Calculated properties

## CrInO3 (Pnma, #62)
r2SCAN+U results
energy above hull (E_hull): 39 meV atom⁻¹
theoretical density: 6.78 g cm⁻³

## MoSnN (P-3, #147)
r2SCAN+rVV10 results
atomic volume: 19.4 Å³/atom

## HgLiBr3 (C2/m, #12)
sX-LDA results
calculated E_g: 2.72 eV

## C14H17BrCl2N2S (P-1)
r2SCAN+rVV10 results
minimum H–Br interatomic distance: 2.31 Å

## Sn2Si2CGe3 (Amm2, #38), -4.5% uniaxial strain along [001]
v2-sregTM results
remark: doubtful: the k-mesh, or the interpolation on it, may be too coarse
DOS within ~0.2 eV of E_F: 0.151 states/eV per atom

## K2TeO3 (P-3, #147)
r2SCAN meta-GGA results
V_zz(Te): -39.8 ×10²¹ V/m²
asymmetry parameter of the electric field gradient at Te: 0.00
V_zz(O): 10.4 ×10²¹ V/m²
asymmetry parameter of the electric field gradient at O: 0.06
O quadrupolar coupling constant C_Q (absolute value): 6.44 MHz
position of the highest-frequency peak in the oxygen NQR spectrum: 1.93 MHz

## Hg4Se3Te (R3m), -1% biaxial strain in the (0001) plane
r2SCAN meta-GGA results
strain energy per atom: 1.571 meV atom⁻¹
half-trace of the in-plane stress tensor (compression negative): -0.794 GPa

## Ca2Ir2O7 (Fd-3m)
r2SCAN meta-GGA results
net magnetization: 0.08 μB per atom

## Zr3NbPd12 (P4/mmm)
r2SCAN meta-GGA results
product of resistivity and electron mean free path along the least favourable axis: 68.3 ×10⁻¹⁶ Ω m²
current spin polarization: 6 %

## Au(111)/TbPO4(110) junction
r2SCAN+rVV10 results
remark: this method failed a lab check: work of separation
work per unit area to separate the interface into two free surfaces: 0.613 J m⁻²

## C2H7NO3S (P21/c, #14)
r2SCAN+rVV10 results
S quadrupolar coupling constant C_Q (absolute value): 2.48 MHz
position of the highest-frequency peak in the sulfur NQR spectrum: 1.33 MHz

## InBi3Se6 (Cmc21, #36)
r2SCAN + spin-orbit coupling results
valence-band spin-splitting energy: 35 meV
conduction-band spin splitting Δ_c: 190 meV
spin-splitting coefficient α_CB: 1.5 eV Å

## BiEr2Na3Te6 (C2/m, #12)
HSE06 hybrid DFT results
remark: 4f levels left out
calculated E_g: 2.57 eV

## P42/mnm MoO2(100) on Fd-3m YIr2(110)
r2SCAN+rVV10 results
work per unit area to separate the interface into two free surfaces: 2.60 J m⁻²
shortest nearest-neighbor distance across the interface: 2.13 Å
work function of MoO2 minus that of YIr2: 2.68 eV

## Rh2MnLa2 (Immm, #71)
r2SCAN meta-GGA results
remark: metallic, and in good metals electrons carry most of the heat
bulk/shear modulus ratio: 5.16
v_l: 3.60 km s⁻¹
transverse acoustic velocity: 1.41 km s⁻¹
average acoustic velocity: 1.60 km s⁻¹
θ_Debye: 170 K
theoretical minimum κ_L: 0.45 W/(m·K)

## C10H16N2S4 (P-1, #2)
r2SCAN+rVV10 results
average net Bader charge per C atom: 0.16 e
average net Bader charge per H atom: 0.04 e
average net Bader charge per N atom: -1.25 e
average net Bader charge per S atom: 0.08 e